DFT results

Task: estimate the r²SCAN result for Ti₃BTe (space group P2₁/m, monoclinic).
Answer: energy above hull 87 meV/atom, cohesive energy 5.13 eV/atom, states at Fermi level 0.65 per eV per atom, unenhanced Sommerfeld coefficient 7.65 mJ/(mol K²), density 6.11 g/cm³ and formation energy with spin-orbit coupling -0.620 eV/atom

Task: estimate the r²SCAN result for BaPdGe2 (space group Cmcm).
Answer: energy above hull 39 meV/atom, cohesive energy 4.12 eV/atom, states at Fermi level 0.57 per eV per atom, unenhanced Sommerfeld coefficient 5.40 mJ/(mol K²) and density 6.85 g/cm³